Task: estimate the HSE06 hybrid DFT result for H<sub>i</sub> in AlBeLa<sub>3</sub>S<sub>7</sub> (P6<sub>3</sub>).
Answer: transition level above valence band (+1/-1) 1.81 eV and transition level below conduction band (+1/-1) 1.20 eV